Calculated properties

K5Mo4Re7O31 (space group Amm2, No. 38) by r²SCAN -> cell volume V 1159 Å³, number of atoms in the cell 94, volume per atom 12.33 Å³
Na2PdCl5 (space group C2/m, No. 12) by r2SCAN+rVV10 -> cell volume V (16 atoms) 397.4 Å³
Rb3Au2Cl (space group Cmcm, No. 63) by r2SCAN+rVV10 -> cell volume V (Z = 4) 823.2 Å³
cubic perovskite BaTiO3 by WC -> cell volume V 63.11 Å³, number of atoms in the cell 5
Cs2HfSe2S (space group Cmcm) by r²SCAN -> cell volume V 880.3 Å³, number of atoms in the cell 24, volume per atom 36.68 Å³
VSiC2 (space group P3m1, No. 156) by PET-MAD-S 1.6 (machine-learned potential) -> cell volume V (Z = 2) 87.05 Å³, volume per atom 10.88 Å³
Cs2GeH4 (space group P2_1/m, No. 11) by r2SCAN+rVV10 -> cell volume V 391.7 Å³, number of atoms in the cell 14
cotunnite (PbCl2) (space group Pnma) by PET-MAD-S 1.6 (machine-learned potential) -> cell volume V 322.0 Å³, number of atoms in the cell 12, volume per atom 26.83 Å³
AlCu (space group P-1) by GGA-PBE -> cell volume V (Z = 5) 142.0 Å³
CaPd2Al10 (space group Cmcm, No. 63) by r²SCAN -> cell volume V 866.8 Å³, number of atoms in the cell 52
Zr2TaSi (space group P4_2/n, No. 86) by r²SCAN -> cell volume V 614.4 Å³, number of formula units Z 8
Pb7C2 (space group C2/m, No. 12) by r²SCAN -> cell volume V 3891 Å³, number of atoms in the cell 144